YCu₅ (101̄0) grown on BaZrO₃ (100)
functional: r2SCAN+rVV10
remark: this method failed a lab check: work of separation
work of separation (WoS): 1.69 J/m^2

Cd₃Se₂S [Cc], F replacing S
functional: r2SCAN+rVV10 with HSE06 band edges
(+1/0) level relative to the valence band maximum: 1.67 eV
(+1/0) level's depth below the conduction band minimum: 0.02 eV

Hf2ZnIn [I4/mmm]
functional: r²SCAN
width of the hyperbolic frequency range: 0.00 eV
mean imaginary part of the interband dielectric function from 800 to 2500 nm: 29

Ni₃B (001) grown on Cu₂CdSiS₄ (110)
functional: r2SCAN+rVV10
remark: this method failed a lab check: work of separation
work of separation (WoS): 1.84 J/m^2